Simulation summary

Calculations on cubic KMnCl₃ (at 1 GPa) with DFT-HSE06 yield a net spin moment of 0.0 μB per atom.
With DFT-r2SCAN, we obtain for the 99Ru Mössbauer spectrum of ScRuGe (Pnma) an isomer shift (IS) at the Ru site relative to Ru metal of -0.31 mm/s, a Ru quadrupole coupling constant of 0.26 mm/s, an EFG V_zz (Ru) of 3.39 ×10²¹ V/m² and an EFG asymmetry parameter η at the Ru site of 0.31.
With DFT-r2SCAN, we obtain for Ir₂GeAs (Pmc2₁) an EFG V_zz (Ge) of 10.2 ×10²¹ V/m², an EFG asymmetry parameter η at the Ge site of 0.87, a Ge NQCC (absolute value) of 48.5 MHz, a position of the highest-frequency peak in the germanium NQR spectrum of 7.56 MHz, an EFG V_zz (As) of -9.79 ×10²¹ V/m² and an EFG asymmetry parameter η at the As site of 0.94.
With rVV10, we obtain for Ta₂Mn₃Al (Cmmm) (remark: doubtful: it includes the strain energy of another functional's geometry) an E_f of -0.3 eV/atom.
Calculations on a sheet of h-BN (P63/mmc) (1 layer) with r2SCAN+rVV10 yield a cleavage energy E_cl of 0.4 J m-2.
Calculations on Pd₇Cu (Fm-3m) with DFT (LDA) (remark: doubtful) yield a density of states within about 0.2 eV of the Fermi energy of 1.540 states/eV per atom.
Calculations on the F–Ti complex (F_O–Ti_Hf) in HfZrO₄ (Pc) (compositionally ordered alloy) with DFT-r2SCAN yield a lowest calculated energy vs. the NN pair (charge +1, separation 3.55 Å) of 0.11 eV, a lowest calculated energy vs. the NN pair (charge +1, separation 3.74 Å) of 0.19 eV, a lowest calculated energy vs. the NN pair (charge +1, separation 4.45 Å) of 0.18 eV, a lowest calculated energy vs. the NN pair (charge +1, separation 4.74 Å) of 0.19 eV, a lowest calculated energy vs. the NN pair (charge +1, separation 4.77 Å) of 0.17 eV and a lowest calculated energy vs. the NN pair (charge +1, separation 4.81 Å) of 0.18 eV.
Calculations on C₈H₇EuO₉S (P-1) with r2SCAN+rVV10 yield a K_0 of 34 GPa.
Calculations on Hf2Co2Cu (Immm) with DFT-r2SCAN yield a V/N of 15 Å³ per atom.
With r2SCAN+U+rVV10, we obtain for RbTi₂Br₆ (C2/m) an electron occupation of the 4p subshell per rubidium atom of 6.0, a centroid of the occupied Rb 4p PDOS (E_VBM = 0) of -11.22 eV, an electron occupation of the 3d subshell per titanium atom of 2.5, a centroid of the occupied Ti 3d PDOS (E_VBM = 0) of -2.13 eV, an electron occupation of the 4p subshell per bromine atom of 5.5 and a centroid of the occupied Br 4p PDOS (E_VBM = 0) of -3.49 eV.
With r2SCAN+U shifted to the HSE06 gap, we obtain for RbBa2Ni2F11 (I4/mmm) a long-wavelength refractive index of 1.56, a clamped-ion dielectric permittivity ε(∞) of 2.44, a n at 589 nm of 1.59, a long-wavelength refractive-index anisotropy of 0.071, a birefringence value (Δn) at λ = 589 nm of 0.079 and an Abbe number of 26.
Calculations on amorphous Hf83W17 oxide with r2SCAN+rVV10 (remark: a learned potential made the glass) yield a material density of 8.39 g/cc.
Calculations on NiRhO₄ (Cmmm) with r2SCAN+U yield a μ_Ni of 1.15 μB and a μ_Rh of -0.40 μB.
With DFT-HSE06, we obtain for Mg₃Ga₄O₉ (Cmm2) a V/N of 12 Å³ per atom.
With r2SCAN + SOC, we obtain for LaNi₄Pd (Cmmm) a magnetization due to electron spin of 0.23 T.
Calculations on TlRh(CO₃)₂ (R-3) with DFT-r2SCAN yield an electron occupation of the 6s subshell per thallium atom of 1.9, a centroid of the occupied Tl 6s PDOS (E_VBM = 0) of -3.37 eV, an electron occupation of the 6p subshell per thallium atom of 0.5, a centroid of the occupied Tl 6p PDOS (E_VBM = 0) of -4.57 eV, an electron occupation of the 4d subshell per rhodium atom of 7.3 and a centroid of the occupied Rh 4d PDOS (E_VBM = 0) of -1.94 eV.
Calculations on Cu₂SnP (Pmmn) with DFT-r2SCAN yield an electron occupation of the 3d subshell per copper atom of 9.7, a centroid of the occupied Cu 3d PDOS (E_F = 0) of -3.69 eV, an electron occupation of the 5s subshell per tin atom of 1.7, a centroid of the occupied Sn 5s PDOS (E_F = 0) of -7.10 eV, an electron occupation of the 5p subshell per tin atom of 2.6 and a centroid of the occupied Sn 5p PDOS (E_F = 0) of -3.62 eV.
Calculations on Fe₆Ni₅Rh (Cmmm) with DFT-r2SCAN yield an EFG V_zz (Rh) of 1.06 ×10²¹ V/m² and an EFG asymmetry parameter η at the Rh site of 0.45.
Calculations on LiSbF₆ (Fm-3m) with DFT-HSE06 yield a computed bandgap of 7.6 eV.
With r2SCAN+rVV10, we obtain for LiPaSnS₄ (Imma) an E(VB) − E(VB−1) of 0.06 eV.
Calculations on Ca₅NpN₅ (C2/m) with DFT-r2SCAN yield a V/N of 16 Å³ per atom.
With HSE06+D3, we obtain for C8H8N4O2 (P21/c) (at 2 GPa) a lattice parameter a of 6.476 Å, a lattice constant b of 3.754 Å, a unit-cell edge length c of 14.93 Å, a D_calc of 1.794 g/cc, a mean nearest-neighbor separation of 1.134 Å and a shortest H–X distance (X in the first shell) of 1.007 Å.
With DFT-r2SCAN, we obtain for C₂H₂O₄Pb (P2₁2₁2₁) a n (E ∥ a) of 1.869, a refractive index n_b (E ∥ b) of 1.805 and a refractive index n_c (E ∥ c) of 1.836.
With DFT-r2SCAN, we obtain for ScTiRu₂ (Fm-3m) a volume-normalised absorption cross-section of a small spherical particle in water over 400–700 nm of 8.6 μm²/μm³ and a volume-normalised absorption cross-section of a small spherical particle in water over 700–1350 nm of 6.2 μm²/μm³.